We ran r2SCAN+rVV10 on GdFrPo$_{2}$ in R$\bar{3}$m and found that its principal component of the electric field gradient at the francium site is -24.0 ×10²¹ V/m², its Fr quadrupolar asymmetry parameter η$_{Q}$ is 0.00, its principal component of the electric field gradient at the gadolinium site is 0.70 ×10²¹ V/m², its Gd quadrupolar asymmetry parameter η$_{Q}$ is 0.11, its magnitude of e²qQ/h at the Gd site is 21.6 MHz and its highest NQR transition frequency for Gd is 10.8 MHz.
We ran r2SCAN on AuAgPt$_{6}$B$_{2}$ in P6/mmm and found that its principal component of the electric field gradient at the silver site is -2.88 ×10²¹ V/m², its Ag quadrupolar asymmetry parameter η$_{Q}$ is 0.00 and its B quadrupolar asymmetry parameter η$_{Q}$ is 0.00.
We ran r2SCAN on Ru$_{2}$Mo$_{3}$N in P4$_{1}$32 and found that its principal component of the electric field gradient at the molybdenum site is 4.92 ×10²¹ V/m², its Mo quadrupolar asymmetry parameter η$_{Q}$ is 0.44, its magnitude of e²qQ/h at the Mo site is 2.61 MHz, its highest NQR transition frequency for Mo is 0.757 MHz, its principal component of the electric field gradient at the ruthenium site is -0.92 ×10²¹ V/m² and its Ru quadrupolar asymmetry parameter η$_{Q}$ is 0.00.
We ran r2SCAN+rVV10 on CdKSbSe$_{3}$ in P2$_{1}$/m and found that its principal component of the electric field gradient at the antimony site is -15.6 ×10²¹ V/m², its Sb quadrupolar asymmetry parameter η$_{Q}$ is 0.01, its magnitude of e²qQ/h at the Sb site is 204 MHz and its highest NQR transition frequency for Sb is 61.3 MHz.
We ran r2SCAN on Zn$_{4}$Ti$_{3}$Sc in P4/mmm and found that its principal component of the electric field gradient at the scandium site is -0.31 ×10²¹ V/m², its Sc quadrupolar asymmetry parameter η$_{Q}$ is 0.04, its magnitude of e²qQ/h at the Sc site is 1.65 MHz, its highest NQR transition frequency for Sc is 0.353 MHz, its principal component of the electric field gradient at the zinc site is -0.94 ×10²¹ V/m² and its Zn quadrupolar asymmetry parameter η$_{Q}$ is 0.10.
We ran r2SCAN on Mg2NiPd9 in P4/mmm and found that its principal component of the electric field gradient at the magnesium site is 0.04 ×10²¹ V/m², its Mg quadrupolar asymmetry parameter η$_{Q}$ is 0.00, its magnitude of e²qQ/h at the Mg site is 0.206 MHz, its highest NQR transition frequency for Mg is 0.062 MHz, its principal component of the electric field gradient at the nickel site is 6.23 ×10²¹ V/m² and its Ni quadrupolar asymmetry parameter η$_{Q}$ is 0.00.
When Al$_{3}$RhHf$_{2}$ in P6$_{3}$/mmc is calculated with r2SCAN, the principal component of the electric field gradient at the hafnium site is 1.21 ×10²¹ V/m², the Hf quadrupolar asymmetry parameter η$_{Q}$ is 0.00, the magnitude of e²qQ/h at the Hf site is 98.5 MHz, the highest NQR transition frequency for Hf is 21.1 MHz, the principal component of the electric field gradient at the rhodium site is 3.05 ×10²¹ V/m² and the Rh quadrupolar asymmetry parameter η$_{Q}$ is 0.00.
When Cs3Rb2CeF9 in P-3m1 is calculated with r2SCAN, the principal component of the electric field gradient at the rubidium site is -0.162 ×10²¹ V/m², the Rb quadrupolar asymmetry parameter η$_{Q}$ is 0.00, the magnitude of e²qQ/h at the Rb site is 0.524 MHz, the highest NQR transition frequency for Rb is 0.262 MHz, the principal component of the electric field gradient at the cerium site is -10.9 ×10²¹ V/m² and the Ce quadrupolar asymmetry parameter η$_{Q}$ is 0.00.
We ran r2SCAN+rVV10 on Bi$_{3}$SbTe$_{6}$ in P2$_{1}$/m and found that its principal component of the electric field gradient at the antimony site is -12.7 ×10²¹ V/m², its Sb quadrupolar asymmetry parameter η$_{Q}$ is 0.15, its magnitude of e²qQ/h at the Sb site is 167 MHz and its highest NQR transition frequency for Sb is 49.9 MHz.
We ran r2SCAN on Fe$_{15}$Mn$_{2}$Sm$_{2}$ in R$\bar{3}$m and found that its principal component of the electric field gradient at the manganese site is 5.51 ×10²¹ V/m², its Mn quadrupolar asymmetry parameter η$_{Q}$ is 0.00, its magnitude of e²qQ/h at the Mn site is 43.9 MHz and its highest NQR transition frequency for Mn is 13.2 MHz.
When RhCo$_{4}$S$_{8}$ in C2/m is calculated with r2SCAN, the principal component of the electric field gradient at the rhodium site is -3.19 ×10²¹ V/m² and the Rh quadrupolar asymmetry parameter η$_{Q}$ is 0.59.
We ran r2SCAN on Nb3Ru in P4/mmm and found that its principal component of the electric field gradient at the ruthenium site is 8.23 ×10²¹ V/m², its Ru quadrupolar asymmetry parameter η$_{Q}$ is 0.00, its magnitude of e²qQ/h at the Ru site is 91.5 MHz and its highest NQR transition frequency for Ru is 27.5 MHz.